crystal	space group	method	remark	result
chalcopyrite ZnSiAs2	I-42d, #122	GGA-PBEsol	-	volume of the conventional unit cell 342.1 Å³; number of formula units Z 4
C40 TaSi2	-	DFT-LDA	-	volume of the conventional unit cell (9 atoms) 127.4 Å³
Nb4W	P-1	r²SCAN	-	volume of the conventional unit cell (5 atoms) 87.55 Å³
AlSb	Cmcm	GGA-PBEsol	-	volume of the conventional unit cell 183.1 Å³; number of formula units Z 4; volume per atom 22.89 Å³
Ga5MgO8	F-43m, #216	SevenNet-0 (machine-learned potential)	-	volume of the conventional unit cell (Z = 4) 615.8 Å³; volume per atom 11.00 Å³
ZnCd4STeSe3	C2, #5	r²SCAN	-	volume of the conventional unit cell (40 atoms) 1121 Å³
PtPd2CoGe8	C2, #5	PET-OMat-S (machine-learned potential)	-	volume of the conventional unit cell 410.6 Å³; number of atoms in the cell 24
W2MoO7	P1	r2SCAN+U+rVV10	-	volume of the conventional unit cell 233.6 Å³; number of atoms in the cell 20
InBi3Ba4O12	Im-3m, #229	r²SCAN	-	volume of the conventional unit cell (Z = 2) 636.8 Å³
GaCoGe	F-43m, #216	HISS	-	volume of the conventional unit cell 169.7 Å³; number of formula units Z 4; volume per atom 14.14 Å³
TiZrN	Pmn21, #31	GGA-PBEsol	-	volume of the conventional unit cell (6 atoms) 83.79 Å³
Nb2WTaS8	P3m1, #156	rVV10	-	volume of the conventional unit cell 237.1 Å³; number of atoms in the cell 12
Ga2ZnAu2	P63/mmc, #194	r²SCAN	-	volume of the conventional unit cell 185.7 Å³; number of atoms in the cell 10
WNbTe4	P2/m, #10	rVV10	-	volume of the conventional unit cell (Z = 1) 164.5 Å³
InAlSe3	R32	r²SCAN	-	volume of the conventional unit cell (hexagonal axes) 694.0 Å³; number of formula units Z 6; volume per atom 23.13 Å³
Nb	Fd-3m, #227	rSCAN	-	volume of the conventional unit cell 447.4 Å³; number of atoms in the cell 24
Ti2WNbO8	Cm, #8	r²SCAN	-	volume of the conventional unit cell 282.1 Å³; number of atoms in the cell 24; volume per atom 11.75 Å³
beta-Ni2P2O7	-	GGA-PBEsol	not the ground state	volume of the conventional unit cell (22 atoms) 227.6 Å³
Sc2YLa3O6	C2/m, #12	MACE-MPA-0 (machine-learned potential)	-	volume of the conventional unit cell (Z = 2) 486.5 Å³; volume per atom 20.27 Å³
Ru2ZrSc	P4/mmm, #123	MACE-MPA-0 (machine-learned potential)	-	volume of the conventional unit cell (Z = 1) 68.64 Å³; volume per atom 17.16 Å³
fluorite ZrO2	-	DFT-LDA	-	volume of the conventional unit cell 127.0 Å³; number of atoms in the cell 12
TaLaO4	I41/a, #88	DFT-LDA	-	volume of the conventional unit cell 321.3 Å³; number of atoms in the cell 24
Pt4LaB	P6/mmm, #191	r2SCAN+rVV10	-	volume of the conventional unit cell (12 atoms) 198.4 Å³; volume per atom 16.53 Å³
Cu4Ba3Sb4	C2/m, #12	GGA-PBEsol	-	volume of the conventional unit cell 564.6 Å³; number of formula units Z 2
LiHfPdGa	F-43m	PET-OMAD-S+D3(BJ) (machine-learned potential)	-	volume of the conventional unit cell (16 atoms) 234.1 Å³
Cs2AgU2S6	C2/m	r2SCAN+rVV10	-	volume of the conventional unit cell 669.0 Å³; number of formula units Z 2; volume per atom 30.41 Å³
ZnSr2Ge2O7 melilite	-	r²SCAN	-	volume of the conventional unit cell (Z = 2) 354.2 Å³
AlLa3Te6	Cmc21, #36	r²SCAN	-	volume of the conventional unit cell 1461 Å³; number of formula units Z 4
Zn3Mg2O5	I-4m2, #119	GGA-PBEsol	-	volume of the conventional unit cell 237.3 Å³; number of atoms in the cell 20; volume per atom 11.87 Å³
MnNa2Cl6	R3, #146	r2SCAN+U	-	volume of the conventional unit cell (hexagonal axes) 649.4 Å³; number of formula units Z 3
Al2NiRh	P4/mmm, #123	PW91	-	volume of the conventional unit cell (4 atoms) 51.57 Å³
K3ZnH5	I4/mcm	r²SCAN	-	volume of the conventional unit cell 619.6 Å³; number of formula units Z 4